## Mn₂Pt intermetallic (I4₁/amd, no. 141)
r2SCAN results
net magnetization: 0.00 Bohr magnetons per atom

## SnCdSSe (P2/m, no. 10), biaxial ε∥ = -2.4%, (001) plane
HLE17 results
remark: doubtful
k (589 nm): 1.226

## (Sc₀.₇₅Lu₀.₂₅)₂O₃ (Ia3̄, no. 206), random solid solution
HSE06 results
calculated band gap: 5.75 eV

## LaGaF (lanthanum gallium fluoride) (R3̄m, no. 166)
r2SCAN shifted to the HSE06 gap results
calculated offset of the absorption onset above the band gap: 0.77 eV
direct-transition absorption onset at α = 10 × 10⁴ cm⁻¹: 1.36 eV
direct absorption coefficient at 589 nm: 61 per μm
ideal solar conversion efficiency of a 0.5 micron thick PV cell without phonon-assisted absorption: 7.9 %

## Cs2Sn(NH2)6 (P-3), Ba on Cs's site
r2SCAN+rVV10 with HSE06 band edges results
(1-/1+) defect level above the top of the valence band: 3.77 eV
(1-/1+) defect level below the bottom of the conduction band: 0.47 eV

## LaAuSi (lanthanum gold silicide) (P6̄m2, no. 187)
r2SCAN results
reflectance at 450 nm: 37 %
reflectance at 550 nm: 39 %
reflectance at 633 nm: 36 %
reflectance at 650 nm: 38 %

## Cs2TlRuF6 (Fm-3m), (110) surface, 9.8 Å film
r2SCAN+D3(BJ)-ATM results
E_surf: 0.24 J m⁻²

## Y₄TeS₃ (P6₃/mmc, no. 194)
r2SCAN results
free-carrier plasma frequency: 2.6 eV
rms Fermi velocity: 0.43 ×10⁶ m/s
spin-summed Fermi-level DOS: 0.32 per eV per atom
λ: 0.32
λtr: 0.36
phonon energy at which the cumulative transport electron-phonon coupling reaches half its total: 15 meV

## Hf₅Fe₆Al intermetallic (Immm, no. 71)
r2SCAN results
unscreened free-carrier plasma energy ħω_p: 3.34 eV
lowest of the three principal unscreened plasma energies: 3.06 eV
lowest plasmon energy: 18.94 eV
solar absorptivity of the opaque material: 49 %
daylight transmittance of a 10 nm film: 19 %
bandwidth of hyperbolic dispersion: 0.00 eV

## amorphous Ta–Ti–O (20.9 at.% Ta, 9 at.% Ti and 70.1 at.% O)
r2SCAN+rVV10 results
remark: a learned potential made the glass
isochoric specific heat capacity from harmonic phonons at 100 K: 0.141 J/g·K
isochoric specific heat capacity from harmonic phonons at 150 K: 0.212 J/g·K
isochoric specific heat capacity from harmonic phonons at 200 K: 0.268 J/g·K
isochoric specific heat capacity from harmonic phonons at 250 K: 0.311 J/g·K
isochoric specific heat capacity from harmonic phonons at 300 K: 0.343 J/g·K
isochoric specific heat capacity from harmonic phonons at 400 K: 0.385 J/g·K

## Nb3V2Mo3 (Immm)
r2SCAN results
stiffness coefficient c11: 368 GPa
stiffness coefficient c12: 136 GPa
stiffness coefficient c13: 135 GPa
stiffness coefficient c22: 310 GPa
stiffness coefficient c23: 184 GPa
stiffness coefficient c33: 322 GPa

## SrLa₂Ta₂N₆ (strontium lanthanum tantalum nitride) (I4/mmm, no. 139)
HSE06 + SOC results
Seebeck coefficient S (undoped, DOS scattering, 900 K): -72 μV/K

## C5H7ClN2NiO4 (Pna21)
r2SCAN+rVV10 shifted to the HSE06 gap results
static index of refraction (electronic only): 1.72
ε_inf: 2.95
RI at 589 nm: 1.76
Δn (long-wavelength limit): 0.163
birefringence value (Δn) at λ = 589 nm: 0.175
Abbe number (νd): 24

## CuCoPu₂O₈ (copper cobalt plutonium oxide) (Cmmm, no. 65)
r2SCAN+U results
modulus of the Cu atomic spin moment with SO coupling: 0.60 μB
modulus of the Co atomic spin moment with SO coupling: 2.51 μB
modulus of the Pu atomic spin moment with SO coupling: 1.80 μB

## ZnGa2GeO6 (P-6m2)
r2SCAN+rVV10 results
calculated band gap: 0.00 eV

## YCd₂ intermetallic (P6/mmm, no. 191)
LDA results
lowest zone-center optical phonon frequency (negative if imaginary): 69.47 cm-1

## HfBe₅ intermetallic (P6/mmm, no. 191)
HSE06 + SOC results
Seebeck coefficient S (undoped, DOS scattering, 300 K): -7 μV/K
Seebeck coefficient S (undoped, DOS scattering, 600 K): -7 μV/K
Seebeck coefficient S (undoped, DOS scattering, 900 K): -6 μV/K

## Ba2HfOS3 (Immm)
r2SCAN results
D_calc: 5.53 g cm⁻³
formation energy with respect to competing phases: 53 meV atom⁻¹
cohesive energy per atom: 5.75 eV/atom

## LiAcPt2Ge2 (P-3m1)
r2SCAN results
reflectance at 450 nm: 38 %
reflectance at 550 nm: 53 %
reflectance at 633 nm: 59 %
reflectance at 650 nm: 59 %

## CaLaAg₂ intermetallic (P4/mmm, no. 123)
r2SCAN results
Fermi-level density of states: 0.69 per eV per atom

## ZnBeO₂ (zinc beryllium oxide) (Pmc2₁, no. 26), (110) surface
r2SCAN results
surface ionization energy: 6.21 eV

## ScCrO₃ (scandium chromium oxide) (Pnma, no. 62), (100) surface, terminated by 2 O over ScO
r2SCAN+U results
calculated Eg,surf: 1.83 eV

## wurtzite LiBr (P63mc)
a calculation of effective masses (r2SCAN on HSE06's structure, without spin-orbit coupling) results
splitting between the spin-up and spin-down conduction band minima: 0.00 eV
energy of the next band above the CBM at the same k-point, relative to the CBM: 2.02 eV
minimum VB1–VB2 splitting over states near the VBM: 0.00 eV
effective hole mass mh* along the direction of smallest mass: 1.07 m0
maximum eigenvalue of the hole effective-mass tensor: 3.57 m0
absolute VBM offset between spin channels: 0.00 eV

## C4H12BKO12Sr (P1)
r2SCAN and r2SCAN+rVV10 results
remark: signs depend on the cell's orientation
linear EO (Pockels) coefficient r33: -0.82 pm/V
linear EO (Pockels) coefficient r13: -0.67 pm/V
linear EO (Pockels) coefficient r22: 0.66 pm/V
linear EO (Pockels) coefficient r43: -0.47 pm/V
linear EO (Pockels) coefficient r12: -0.42 pm/V
linear EO (Pockels) coefficient r41: 0.39 pm/V